{"compound": "LiEuSb", "space_group": "Pnma", "method": "HSE06", "computed least direct gap [eV]": 0.28}
{"compound": "monoclinic KNaSb2O4", "space_group": "C2, No. 5", "method": "HSE06", "computed least direct gap [eV]": 3.07, "computed band gap with spin-orbit coupling [eV]": 2.99, "computed least direct gap with spin-orbit coupling [eV]": 3.06}
{"compound": "Ra2H2Po", "space_group": "I4/mmm", "method": "r²SCAN+rVV10", "computed least direct gap [eV]": 1.90, "computed band gap with spin-orbit coupling [eV]": 1.21}
{"compound": "Ag3F5", "space_group": "C2/m", "method": "HSE06", "computed least direct gap [eV]": 0.18}
{"compound": "monoclinic strontium manganese indium chloride SrMnInCl5", "space_group": "C2/c, No. 15", "method": "HSE06", "computed least direct gap [eV]": 4.61}
{"compound": "monoclinic C12H12N2O2", "space_group": "C2/c, No. 15", "method": "HSE06", "computed least direct gap [eV]": 3.68, "computed band gap with spin-orbit coupling [eV]": 3.62}
{"compound": "monoclinic Cu2CdGeTe2S2", "space_group": "C2, No. 5", "method": "HSE06", "computed least direct gap [eV]": 1.08}
{"compound": "orthorhombic Cd5Te4S", "space_group": "Imm2, No. 44", "method": "HSE06", "computed least direct gap [eV]": 1.37}